compound, symmetry, method, result
Zr4SbN2S, No. 187, r²SCAN, "electrons per atom (filled shells, N 2p) 4.1; band centre from the Fermi level (filled shells, N 2p) -5.35 eV; electrons per atom (filled shells, S 3p) 4.6; band centre from the Fermi level (filled shells, S 3p) -5.51 eV"
V3Cr2Pd, P4/mmm, r²SCAN, "electrons per atom (filled shells, V 3d) 3.9; band centre from the Fermi level (filled shells, V 3d) -1.80 eV; electrons per atom (filled shells, Cr 3d) 5.2; band centre from the Fermi level (filled shells, Cr 3d) -1.86 eV; electrons per atom (filled shells, Pd 4d) 9.2; band centre from the Fermi level (filled shells, Pd 4d) -4.09 eV"
Ca4Ag2ZnGa, No. 166, r²SCAN, "electrons per atom (filled shells, Ga 4p) 3.4; band centre from the Fermi level (filled shells, Ga 4p) -1.12 eV"
GdIrBN, P4/nmm, r²SCAN, "electrons per atom (filled shells, Gd 5d) 1.6; band centre from the Fermi level (filled shells, Gd 5d) -3.82 eV; electrons per atom (filled shells, Gd 4f) 7.1; band centre from the Fermi level (filled shells, Gd 4f) -5.16 eV; electrons per atom (filled shells, Ir 5d) 7.9; band centre from the Fermi level (filled shells, Ir 5d) -3.54 eV"